DFT results

formula, symmetry, theory, NN Sb–Se separation [Å], NN Ba–F separation [Å]
BaSbSe2F, P-1, r²SCAN+rVV10, 2.51, 2.66